Simulation summary

At the HSE06+BSE level, PdSeO4 (C2/c) (on the lattice of PdSO4) shows an energy of the lowest bright exciton of 2.996 eV.
According to HSE06+BSE, NaYRuH6 (F-43m, No. 216) ((111) plane strained biaxially by -1.6%) has an energy of the lowest bright exciton of 3.593 eV and a refractive index at 589 nm with excitons of 2.376.
According to HSE06+BSE, C5FeO5 (C2/c, No. 15) (at p = 1 GPa) has an energy of the lowest bright exciton of 2.510 eV.
According to HSE06+BSE, C10H14O4Pt (P-1, No. 2) has an energy of the lowest bright exciton of 2.886 eV.
At the HSE06+BSE level, C10H10Cl2N2Pd (C2/m) shows an energy of the lowest bright exciton of 3.315 eV.
At the HSE06+BSE level, SrB2PtO6 (R-3, No. 148) ((0001) plane strained biaxially by -3.6%) shows an energy of the lowest bright exciton of 3.842 eV.
According to HSE06+BSE, CoCl3 (R-3, No. 148) has an energy of the lowest bright exciton of 2.792 eV.
According to HSE06+BSE, CsRbMgFeH6 (P3m1) has an energy of the lowest bright exciton of 2.920 eV.